Task: estimate the HSE06 result for scheelite-type TcAgO4 (I4_1/a).
Answer: unit-cell volume 350.6 Å³ and number of formula units Z 4

Q: What does r²SCAN+rVV10 give for the Ca-Ni-In compound Ca3Ni8In4 (P6_3mc)?
A: The unit cell volume (Z = 2) is 507.3 Å³.